First-principles data

DFT-r2SCAN run on Pu(BF4)3 [P6_3/m] finished: minimum B–F interatomic distance = 1.33 angstrom, minimum Pu–F interatomic distance = 2.43 angstrom
DFT-r2SCAN run on Ba2Au5Ga2 [P4/mmm] finished: minimum Au–Ga interatomic distance = 2.58 angstrom, minimum Ba–Au interatomic distance = 3.31 angstrom